First-principles data

| Compound | Symmetry | Theory | Remark | Result |
|---|---|---|---|---|
| Ce3Na4Cs5F18 | P21, no. 4 | r2SCAN+U | the magnetic order is undecided | total spin moment 3.0 μB per formula unit |
| PtFeMn6 | P4/mmm, no. 123 | DFT (r2SCAN) | - | magnetic moment 9.79 μB per formula unit |